{"formula": "Ag2HgGeTe2S2", "sg": "C2", "case": "F on S's site", "xc": "HSE06", "transition level above valence band (+1/0) [eV]": 0.86, "transition level below conduction band (+1/0) [eV]": 0.00}
{"formula": "Cu2MgO4", "sg": "I41/a", "case": "F on O's site", "xc": "HSE06", "remark": "further charges may be stable", "transition level above valence band (+1/0) [eV]": 1.31, "transition level below conduction band (+1/0) [eV]": 0.81}
{"formula": "CaTiTeO6", "sg": "P312", "case": "Ca_Ti center", "xc": "HSE06", "remark": "further charges may be stable", "transition level above valence band (-1/-2) [eV]": 1.75, "transition level below conduction band (-1/-2) [eV]": 2.54}
{"formula": "NbS4", "sg": "C2/c", "case": "N on S's site, site 8f at 0.23 0.31 0.76", "xc": "r2SCAN+rVV10 with HSE06 band edges", "transition level above valence band (+1/0) [eV]": 0.23, "transition level below conduction band (+1/0) [eV]": 1.37, "transition level above valence band (0/-1) [eV]": 0.93, "transition level below conduction band (0/-1) [eV]": 0.68}